Computed values

At the r²SCAN level, CsGdO2 in P63/mmc shows an ab-plane hole mass of 8.9 m0 and a c-axis hole effective mass of 5.1 m0.

According to r²SCAN, LiAlSiO4·H2O in Pna21 has a mh* along a of 3.8 m0, a c-axis hole effective mass of 14 m0 and an effective hole mass parallel to b of 16 m0.